Computed values

formula; symmetry; system; method; remark; result; experimental value
YMnTe₃; P2₁/m, monoclinic; -; r2SCAN+rVV10; metallic, and in good metals electrons carry most of the heat; "K/μ 2.15; longitudinal sound velocity 3.68 km/s; transverse sound velocity 1.97 km/s; v_m 2.20 km/s; T_D 216 K; lower limit of lattice thermal conductivity 0.46 W m-1 K-1"; -
Ta₃VS₆; P6₃22, hexagonal; -; r2SCAN; -; E_form -1.4 eV atom⁻¹; -
Rh2O3(II)-type gallium oxide; -; N_O center, site 8d at 0.15 0.39 0.4; r2SCAN with HSE06 band edges; further charges may be stable; "E(3+/2+) - E_VBM 1.23 eV; E_CBM - E(3+/2+) 3.07 eV; E(2+/+) - E_VBM 1.37 eV; E_CBM - E(2+/+) 2.93 eV; E(+/0) - E_VBM 1.63 eV; donor ionization energy (+/0) 2.67 eV"; -
MgGa₂SnN₄; Pmn2₁, orthorhombic; -; r2SCAN; -; E_form -0.5 eV atom⁻¹; -
Ge (110) covered by Ti₂Pd; -; -; r2SCAN with HSE06 band edges; this method failed its lab check; "electron Schottky barrier 0.50 eV; hole Schottky barrier 0.15 eV"; -
Pnma PtGe(001) on P63/mmc AlTi4N3(0001); -; -; r2SCAN+rVV10; -; "W_sep 4.04 J m⁻²; minimum atom–atom distance between film and substrate 2.47 angstrom; Φ(PtGe) − Φ(AlTi₄N₃) -0.16 eV"; -
C₁₈H₁₂O₁₄Y₂; P1̄, triclinic; -; r2SCAN+rVV10; -; "conduction-band effective mass 27° off the bc-plane normal 2.5 m_e; electron effective mass at 12° from [101] 3.5 m_e; m_e* at 17° from the (010) plane normal 7.4 m_e"; -
VRu₂Be; P4/mmm, tetragonal; -; r2SCAN; -; "interband contribution to ε_2 at 0.5 eV 32; interband contribution to ε_2 at 0.75 eV 19; interband contribution to ε_2 at 1 eV 22; interband contribution to ε_2 at 1.25 eV 28; interband contribution to ε_2 at 1.5 eV 33; interband contribution to ε_2 at 2 eV 37"; -
Pt₂NiAl; P4/mmm, tetragonal; -; r2SCAN; -; "worst-axis resistivity scaling figure of merit ρ_0 × λ 14.4 ×10⁻¹⁶ Ω m²; spin polarization of the current 1 %"; -
Mg₃Co₂O₇; Cmc2₁, orthorhombic; -; HSE06; -; calculated smallest valence-to-conduction band separation at the same k-point 1.67 eV; -
amorphous La53Al29Sr18 oxide; -; -; r2SCAN+rVV10; a learned potential made the glass; "glass-limit thermal conductivity at 300 K from Cahill's formula 0.77 W m-1 K-1; Cahill–Pohl κ_min(T → ∞) 0.83 W m-1 K-1; longitudinal wave velocity 4.72 km/s; transverse sound velocity 2.37 km/s"; -
CaCoZn₃; Pm3̄m, cubic; on the lattice of BaCoZn3; r2SCAN; -; calculated energy band gap 0.0 eV; -
Zn4SnTe4Se; Cm; -; PBEsol; -; reciprocal of the direction-averaged inverse hole effective mass 0.854 m_e; -
CsRu₂O₈; R3̄m, rhombohedral; -; r2SCAN; -; "bare plasma frequency ω_pl 0.77 eV; RMS Fermi velocity 0.80 ×10⁵ m/s; ρ_0 × λ 71.4 ×10⁻¹⁶ Ω m²; smallest principal plasma frequency 0.74 eV; plasma frequency along the direction where it is highest 0.82 eV; ρ × λ (best axis) 60.1 ×10⁻¹⁶ Ω m²"; -
Sc₂InAlN₄; P3m1, trigonal; at 8 GPa; PBEsol; -; "frequency of the lowest Γ-point optical mode (negative values denote imaginary frequencies) 134.9 cm^-1; κ_l,avg (300 K) 24.04 W m-1 K-1; phonon thermal conductivity κ_ph in the plane normal to c at 300 K 21.73 W m-1 K-1; c-axis κ_lat at 300 K 28.65 W m-1 K-1; orientation-averaged phonon thermal conductivity at 300 K for isotopically pure material 24.06 W m-1 K-1"; -
Y₂ScRhGa₃Sn₂; Amm2, orthorhombic; -; r2SCAN; -; worst-axis resistivity scaling figure of merit ρ_0 × λ 30.6 ×10⁻¹⁶ Ω m²; -
CaHf₂Rh₃; P4/mmm, tetragonal; -; r2SCAN; -; "C11 211 GPa; C12 93.7 GPa; C13 79.2 GPa; C33 171 GPa; C44 43.5 GPa; C66 54.7 GPa"; -
Sr₂CaP₄; Fdd2, orthorhombic; -; r2SCAN; -; magnetic moment per atom 0.0 Bohr magnetons per atom; -
Gd5V2O12; C2; -; r2SCAN+U; -; Curie-Weiss temperature θ_CW -16 K; -
Ta₂Co₃P; P6₃/mmc, hexagonal; -; r2SCAN; -; magnetic moment per atom 0.1 Bohr magnetons per atom; -
Zn2NF; I-42d; -; HSE06; -; calculated energy band gap 2.4 eV; Zn2NF (phase not stated): band gap = 2.8 eV
Ba₅Mg₂Sb₅F; Cmcm, orthorhombic; -; r2SCAN+rVV10; -; "C11 77.6 GPa; C12 24.0 GPa; C13 25.1 GPa; C22 54.0 GPa; C23 25.0 GPa; C33 56.7 GPa"; -
SiO₂ glass; -; Se_O center, mean over sites; HSE06; "this method missed its lab check; a learned potential made the glass; HSE06 spreads holes too much in silica"; "-1 → 0 charge transition level above the valence band top, atoms fixed in the relaxed structure of charge state -1 5.03 eV; vertical defect level below E_c, charge state -1 to 0 2.46 eV"; -
AlGaN₂ (101̄0) covered by YAg; -; -; r2SCAN; -; interface energy per unit area -0.30 J m⁻²; -